| formula | space group | system | method | remark | result |
|---|---|---|---|---|---|
| SrGeOSe2 | P212121 | - | DFT-r2SCAN | - | square root of the per-axis mean-square displacement (MSD) of Sr at 298 K 0.133 Å; square root of the per-axis mean-square displacement (MSD) of Ge at 298 K 0.100 Å; square root of the per-axis mean-square displacement (MSD) of O at 298 K 0.112 Å; square root of the per-axis mean-square displacement (MSD) of Se at 298 K 0.127 Å |
| monoclinic MgTi₂O₂(PO₄)₂ | No. 14 | point defect V_O, Wyckoff position 4e (0.23, 0.16, 1.0), at the chemical potential limit most favorable to the defect | r2SCAN with HSE06 band edges | further charges may be stable | defect formation energy of the +2 charge state for EF at the valence band edge -5.63 eV; defect formation energy of the +1 charge state for EF at the valence band edge -2.04 eV |
| orthorhombic Ca₄Au₃Zn | No. 25 | - | DFT-r2SCAN | - | calculated energy gap 0.00 eV |
| rhombohedral Sc₄NiCu₂Al | No. 166 | - | DFT-r2SCAN | - | Sc 3d PDOS at EF (states/eV/Sc atom) 0.84; Ni 3d PDOS at EF (states/eV/Ni atom) 0.33; Cu 3d PDOS at EF (states/eV/Cu atom) 0.13; Al 3p PDOS at EF (states/eV/Al atom) 0.40 |
| RbNaFe2Cl8 | C2/m | - | r2SCAN+U+rVV10 | - | electron density-of-states effective mass 21 m0; electron effective density of states (Nc) at 300 K 2.4e+21 per cm³; spacing of the two lowest conduction bands in the spin channel of the CBM 0.00 eV; effective mass of holes 6.2 m0; hole DOS effective mass 5.8 m0; effective density of states at the valence band edge at 300 K 3.5e+20 per cm³ |
| C4H9NO2Se | P-1 | -1% uniaxial strain along [010] | DFT (LDA) | - | calculated direct band gap 3.880 eV |
| triclinic SrZnZr₇O₁₆ | No. 1 | - | r2SCAN0 | - | calculated direct band gap 6.05 eV; ρ 5.57 g/cc; formation energy with respect to competing phases 72 meV per atom |
| orthorhombic Cu₂SnTe₃ | No. 36 | (001) biaxial strain, ε = -2% | MACE-MPA-0 (machine-learned potential) | - | strain energy 5.789 meV per atom; mean in-plane stress σ∥ (positive = tensile) -1.607 GPa |